According to r²SCAN, Ti3Nb2Zn3 [Immm] has a G of 43.6 GPa, an E-modulus of 117 GPa, a Poisson's ratio ν of 0.35, a density of 6.75 g/cc, an inverse volume compressibility of 126 GPa and a Ranganathan–Ostoja-Starzewski anisotropy index of 6.9.

At the r²SCAN level, Hf₂Zn₂Ga [C2/m] shows an imaginary part of the interband dielectric function at 0.5 eV of 58, an imaginary part of the interband dielectric function at 0.75 eV of 47, an imaginary part of the interband dielectric function at 1 eV of 34, an imaginary part of the interband dielectric function at 1.25 eV of 29, an imaginary part of the interband dielectric function at 1.5 eV of 24 and an imaginary part of the interband dielectric function at 2 eV of 16.

According to r²SCAN with HSE06 band edges, Cr on Be's site in BeSiAsP [I212121] has a (+/0) CTL above the VBM of 0.76 eV, a donor ionization energy (+/0) of 0.77 eV, an acceptor ionization energy (0/−) of 1.37 eV and a (0/−) CTL below the CBM of 0.16 eV.

According to LDA (VWN), TiRh [Cmcm] has a DOS near EF (about ±0.2 eV) of 0.637 states/eV per atom.